WMo3Te2Se6 (P3m1), T = 300 K by r2SCAN+rVV10 => median speed (heat carriers along the worst direction) 1.4 km/s, median lifetime (heat carriers along the worst direction) 150 ps
La2RhGe (P21/m) by r²SCAN => permittivity at 633 nm (ε1) 2.9, permittivity at 633 nm (ε2) 17
La2Rh3Ga9 (Cmcm) by r²SCAN => computed band gap 0.0 eV
ScU3O10 (P-1) by HSE => computed least direct gap 2.70 eV
Ru2MnAl (Fm-3m) by r²SCAN => electrons per atom (filled shells, Ru 4d) 7.5, band centre from the Fermi level (filled shells, Ru 4d) -2.52 eV, electrons per atom (filled shells, Mn 3d) 5.5, band centre from the Fermi level (filled shells, Mn 3d) -2.67 eV, electrons per atom (filled shells, Al 3p) 2.2, band centre from the Fermi level (filled shells, Al 3p) -3.44 eV
LuSb2O4I (P4/mmm) by HSE => computed least direct gap 2.09 eV, computed band gap with spin-orbit coupling 1.30 eV, computed least direct gap with spin-orbit coupling 1.70 eV
Rh6NiPt (Cmmm) by r²SCAN => density of states within about 0.2 eV of the Fermi level 1.268 states/eV per atom, spin polarisation near the Fermi level -4.13 %, largest spin moment on one atom 1.001 μB
La2GeAt2 (R-3m) by r2SCAN+rVV10 => electrons per atom (filled shells, La 5d) 1.9, band centre from the valence band top (filled shells, La 5d) -1.74 eV, electrons per atom (filled shells, La 4f) 0.1, band centre from the valence band top (filled shells, La 4f) -0.92 eV, electrons per atom (filled shells, Ge 4s) 1.4, band centre from the valence band top (filled shells, Ge 4s) -6.81 eV